{"formula": "CaLa2Rh4Sn3", "sg": "P-4m2", "xc": "r²SCAN", "Ca 3d projected DOS at the Fermi level (states/eV per Ca atom)": 0.38, "La 5d projected DOS at the Fermi level (states/eV per La atom)": 0.86, "La 4f projected DOS at the Fermi level (states/eV per La atom)": 0.088, "Rh 4d projected DOS at the Fermi level (states/eV per Rh atom)": 0.51, "Sn 5s projected DOS at the Fermi level (states/eV per Sn atom)": 0.039, "Sn 5p projected DOS at the Fermi level (states/eV per Sn atom)": 0.53}
{"formula": "A15 Nb3Si", "sg": "Pm-3n", "case": "+0.8% uniaxial strain along [001]", "xc": "r²SCAN", "crystal density [g/cc]": 7.682, "avg. NN distance rNN [Å]": 2.611, "minimum first-shell coordination distance d_min of Si [Å]": 2.847, "d_max from Si to its first coordination shell [Å]": 2.859, "mean transverse normal strain [%]": -0.261, "measured": "unstrained Nb3Si (hexagonal): density 7.8 g/cm³"}
{"formula": "AgAuO4Pt", "sg": "P2/m", "xc": "HSE", "calculated smallest direct gap [eV]": 0.88}
{"formula": "KTlSiS3", "sg": "C2/m", "xc": "r2SCAN+rVV10", "energy separation ΔE to the next valence band [eV]": 0.21}